First-principles data

ordered Hf0.5Zr0.5O2 (space group Pc, #7), Ta-for-Hf substitution next to a vacant Zr site, an ordered alloy / HSE06 hybrid DFT (remark: Ta_Hf–v_Zr(+1) can rearrange into a lower defect; the host may rearrange around Ta_Hf–v_Zr(+1); Ta_Hf–v_Zr can rearrange into a lower defect; v_Zr(0) can rearrange into a lower defect; the host may rearrange around v_Zr(0); v_Zr can rearrange into a lower defect) / binding energy (positive if they attract) (Ta_Hf(+1) + v_Zr(0) → Ta_Hf–v_Zr(+1)) 0.30 eV
4H-SiC, Ga-for-Si substitution next to a vacant Si site / HSE06 hybrid DFT (remark: Ga_Si–v_Si(-1) can rearrange into a lower defect; Ga_Si–v_Si can rearrange into a lower defect; v_Si can rearrange into a lower defect) / binding energy (positive if they attract) (Fermi level at mid-gap) -0.42 eV